crystal; symmetry; system; method; remark; result; measured
Cs₂SrSn₂S₄; C2/m, #12; -; HISS+SOC; -; "theoretical smallest direct gap 1.662 eV; hole mass (harmonic mean over directions) 0.654 m_e"; -
AlTi₃N₅; P3m1, #156; -; r2SCAN; -; volume 10.7 Å³/atom; -
Ta₂MoOs; Fm-3m, #225; -; r2SCAN; -; volume 16.2 Å³/atom; -
InGaZnO4; P2/m; Hf on In's site next to a vacancy of Zn, an ordered alloy; HSE06; -; binding energy (positive if they attract) (Hf_In(+1) + v_Zn(-2) → Hf_In–v_Zn(-1)) 0.92 eV; -
Mg₂ZnSn₃O₆; Cm, #8; -; r2SCAN; -; hole mass (harmonic mean over directions) 0.811 m_e; -
Sr4SbBiO; I4mm; -; r2SCAN; -; "lowest optical phonon at the zone centre (negative if imaginary) 59.72 cm⁻¹; mean lattice thermal conductivity at 300 K 2.174 W/(m K); lattice thermal conductivity across the c axis at 300 K 2.611 W/(m K); lattice thermal conductivity along the c axis at 300 K 1.300 W/(m K); mean lattice thermal conductivity at 300 K with a single isotope of each element 2.179 W/(m K)"; -
HfTi₂Pt₄Sb₄; I-42m, #121; -; r2SCAN + SOC; The undoped crystal's own electrons and holes change the coefficient by 10 μV/K or more up to 10¹⁹ per cm³ at 900 K, and the second set's often at heavier doping and lower temperature too. Those values hang on the gap, and on giving electrons and holes the same relaxation time. HSE06 gives these bands a gap of 1.36 eV; "undoped conductivity over relaxation time (a, 600 K) 0.00086 ×10¹⁸ per Ω m s; undoped conductivity over relaxation time (a, 900 K) 0.033 ×10¹⁸ per Ω m s; undoped conductivity over relaxation time (c, 600 K) 0.0015 ×10¹⁸ per Ω m s; undoped conductivity over relaxation time (c, 900 K) 0.053 ×10¹⁸ per Ω m s"; -
Y₂PdSi₃; P6/mmm, #191; -; r2SCAN; -; "plasma frequency 3.44 eV; rms Fermi velocity 5.08 ×10⁵ m/s; resistivity times mean free path 22.0 ×10⁻¹⁶ Ω m²; lowest plasma frequency 3.29 eV; highest plasma frequency 3.52 eV; resistivity times mean free path along best axis 21.5 ×10⁻¹⁶ Ω m²"; -
Mn2S3; P-31c; -; r2SCAN; -; "field gradient Vzz (S) -4.01 ×10²¹ V/m²; field gradient's asymmetry (S) 0.79; quadrupole coupling size (S) 6.73 MHz; highest NQR line (S) 3.70 MHz"; -
CsH2BrF8; C2/m; -; r2SCAN; -; "mean Bader basin volume (Cs) 37.0 Å³; mean Bader basin volume (H) 1.1 Å³; mean Bader basin volume (Br) 9.1 Å³; mean Bader basin volume (F) 16.6 Å³"; -
Ti₅Mn₄Pt; P4/mmm, #123; -; r2SCAN; -; resistivity times mean free path along worst axis 67.1 ×10⁻¹⁶ Ω m²; -
Ce3Al; P63/mmc; -; rev-vdW-DF2; -; formation energy -0.14 eV/atom; formation enthalpy = -22 kcal/mol (298 K)